Calculations on V3Se4Te2 [P3m1, trigonal] (spins alternating (11-20) planes) with rev-vdW-DF2 yield a density of states within about 0.4 eV of the Fermi level of 0.886 states/eV per atom and a largest spin moment on one atom of 0.030 μB.
Calculations on LaAgZnF6 [P42nm] with r2SCAN meta-GGA yield an electron mass (in the ab plane) of 0.59 m_e and an electron mass (along c) of 0.56 m_e.